Simulation summary

InGaSeTe in P6<sub>3</sub>mc
functional: rVV10
C44: 7.55 GPa
isotropic Poisson ratio (VRH): 0.285